CaSn (Cmcm) / GGA-PBEsol / electron-phonon coupling constant λ 0.401 / electron mean free path at 300 K 7.728 nm